Computed values

[PBE] manganese disulfide (MnS2) (Pa-3) (remark: other calculations of this phase find no net moment): total spin moment = 1.00 μB per formula unit
[optB86b-vdW] Ni3In (Pm-3m): net moment = 0.71 μB/formula unit
[r2SCAN] K4CuSi2O7 (P-1): magnetic moment = 0.00 μB per formula unit
[r2SCAN+U] Li2FeV(P2O7)2 (P1) (remark: the magnetic order is undecided): magnetic moment = 3.00 μB/formula unit
[PBEsol] CoCu2Al4 (R-3m) (remark: another spin order may be lower): magnetic moment = 0.64 μB per formula unit
[PBEsol] Ru2FeNiAl4 (P4mm) (remark: another spin order may be lower): net moment per formula unit = 0.6 μB
[r2SCAN+U] manganese(III) arsenate (MnAsO4) (P-1): total spin moment = 0.00 μB/formula unit
[vdW-DF2] Co4Ni3Ir (P2/m) (remark: another spin order may be lower): total spin moment per formula unit = 8.73 μB
[HSE06] CrPb2 (P6422) (remark: another spin order may be lower): net moment = 4.41 μB/formula unit
[r2SCAN] NiFeTi3Mo17S39 (P1) (remark: the magnetic order is undecided): magnetic moment = 4.99 μB per formula unit
[HSEsol] alpha′-gallium(III) sulfide (Cc): total moment μ_tot = 0.00 μB per formula unit
[r2SCAN] Co3PtGa5 (R3m): total spin moment = 0.00 μB/formula unit
[HSE06] NiTiW3O12 (R-3) (remark: the magnetic order is undecided): magnetic moment = 2.00 μB/formula unit
[r2SCAN] Rb2VCl3F (Immm) (remark: not the ground state): net magnetic moment = 3.00 μB/formula unit
[r2SCAN] Ag2HgSiSe4 (I-42m): magnetic moment = 0.00 μB per formula unit
[r2SCAN] Sr2MnSbO6 (I4/m): total magnetic moment per formula unit = 4.0 μB